Computed values

According to hybrid DFT (HSE06), Al on B's site next to N on B's site in h-BN [P63/mmc] (remark: some electrons of Al_B–N_B(-2) may be the host's own; the host may rearrange around Al_B–N_B(-2)) has a metastable charge-state transition level (2-/-) referenced to the VBM of 4.62 eV and a metastable charge-state transition level (2-/-) under the CBM of 0.93 eV.
At the optB88-vdW level, a neutral Sr vacancy in Co2 Ga3 Sr1 [Cmcm] (pure-element reservoirs, 24-atom supercell) (remark: doubtful: it includes the strain energy of another functional's geometry) shows a formation energy of 1.98 eV.
According to DFT (r2SCAN), Ca1 Ge2 Rh2 [I4/mmm] has a CIE L* of 74, an a* value of 3, a b* coordinate in CIELAB colour space of 6 and a C* value in CIELAB color space of 7.
According to r²SCAN+rVV10, As1 Cd2 Sb3 Sn2 [C2] (T/K = 300) has a force from third-order IFCs as % of that from second-order IFCs at classical thermal displacements of 20, a percentage of the inverse lifetime of heat-carrying phonons due to four-phonon collisions of 19 and a coherences' conductivity κC as a percentage of total lattice thermal conductivity of 2.